Simulation summary

crystal  space group  method  result
Y$_3$Ag$_2$Zn$_9$  Immm, no. 71  r2SCAN  convex hull distance ΔE$_{hull}$ 6 meV per atom; atomization energy per atom 2.60 eV/atom; electronic density of states at the Fermi level N(E$_F$) 0.43 per eV per atom; Sommerfeld parameter γ from the bare DOS at E$_F$ 14.1 mJ/(mol K²); calculated density 7.09 g/cc
Sr$_4$BiNTe  I4mm, no. 107  r²SCAN+rVV10, harmonic, at constant volume  lattice specific heat at 298 K in the harmonic approximation (r2SCAN) 165.9 J/(mol K)
K$_2$MnO$_4$  Pnma, no. 62  r²SCAN+U  phonon entropy at 50 K 25.2 J/(mol K); phonon entropy at 100 K 72.8 J/(mol K); phonon entropy at 200 K 145.6 J/(mol K); phonon entropy at 298 K 198.1 J/(mol K); phonon entropy at 600 K 303.8 J/(mol K); phonon entropy at 1000 K 388.5 J/(mol K)
Cs$_2$HgZn$_3$F$_{12}$  C2/m, no. 12  r2SCAN  convex hull distance ΔE$_{hull}$ 5 meV per atom; atomization energy per atom 3.25 eV/atom; electronic density of states at the Fermi level N(E$_F$) 0.22 per eV per atom; Sommerfeld parameter γ from the bare DOS at E$_F$ 9.2 mJ/(mol K²); calculated density 5.05 g/cc; SOC-corrected formation energy -2.315 eV/atom
In$_7$Te  Fm$\bar{3}$m, no. 225  r2SCAN  atomization energy per atom 2.40 eV/atom; electronic density of states at the Fermi level N(E$_F$) 0.38 per eV per atom; Sommerfeld parameter γ from the bare DOS at E$_F$ 7.12 mJ/(mol K²); calculated density 6.91 g/cc; SOC-corrected formation energy -0.019 eV/atom
PdSnTe4  P2/m  r²SCAN+rVV10  convex hull distance ΔE$_{hull}$ 23 meV per atom; atomization energy per atom 3.24 eV/atom; electronic density of states at the Fermi level N(E$_F$) 0.42 per eV per atom; Sommerfeld parameter γ from the bare DOS at E$_F$ 6.00 mJ/(mol K²); calculated density 7.44 g/cc; SOC-corrected formation energy -0.246 eV/atom
CuCo2Sn2  Pmma  PBEsol+DMFT  electronic specific heat coefficient C$_{el}$/T 13.785 mJ/(mol K²)
Zr$_5$AlSb$_2$  I4/mcm, no. 140  r2SCAN  convex hull distance ΔE$_{hull}$ 0.0 meV per atom; atomization energy per atom 5.40 eV/atom; electronic density of states at the Fermi level N(E$_F$) 0.53 per eV per atom; Sommerfeld parameter γ from the bare DOS at E$_F$ 9.92 mJ/(mol K²); calculated density 6.99 g/cc; SOC-corrected formation energy -0.755 eV/atom